DFT results

WIrP (space group Pnma, #62); r2SCAN meta-GGA; imaginary part of the dielectric constant due to interband transitions at 0.5 eV 11; imaginary part of the dielectric constant due to interband transitions at 0.75 eV 15; imaginary part of the dielectric constant due to interband transitions at 1 eV 23; imaginary part of the dielectric constant due to interband transitions at 1.25 eV 24; imaginary part of the dielectric constant due to interband transitions at 1.5 eV 28; imaginary part of the dielectric constant due to interband transitions at 2 eV 28
ScHf5Ir6 (space group Immm); r2SCAN meta-GGA; imaginary part of the dielectric constant due to interband transitions at 0.5 eV 36; imaginary part of the dielectric constant due to interband transitions at 0.75 eV 39; imaginary part of the dielectric constant due to interband transitions at 1 eV 30; imaginary part of the dielectric constant due to interband transitions at 1.25 eV 24; imaginary part of the dielectric constant due to interband transitions at 1.5 eV 22; imaginary part of the dielectric constant due to interband transitions at 2 eV 23